formula, space group, method, average Sn-site bond length (4 nearest neighbors) [Å]
SnZn4Te2Se3, "Cm, No. 8", r2SCAN, 2.917